Within DFT-r2SCAN, Ni₄ZrHf₂As₄ (space group Pm) is found to have an energy above hull of 18 meV/atom, a cohesive energy of 5.22 eV/atom, a states at Fermi level of 0.16 per eV per atom, an unenhanced Sommerfeld coefficient of 4.2 mJ/(mol K²), a density of 9.32 g/cm³ and a formation energy with spin-orbit coupling of -0.810 eV/atom.